First-principles data

crystal; space group; functional; result
monoclinic GaAu2Mg8; C2/m, monoclinic; r²SCAN; "nearest neighbours (Mg–Au) 2.72 Å; nearest neighbours (Mg–Ga) 2.77 Å"
YNi2Ge2; I4/mmm; r²SCAN; "percent change of axes for 1 percent of volume (a) 0.34; percent change of axes for 1 percent of volume (c) 0.32"